Calculated properties

According to r2SCAN+rVV10, Mn3NiN (P21/m) has a volume of the unit cell of 115.4 Å³ and a number of atoms in the cell of 10.